Simulation summary

DFT-r2SCAN run on BiGa2SbO8 [Cmmm] finished: compression modulus = 196 GPa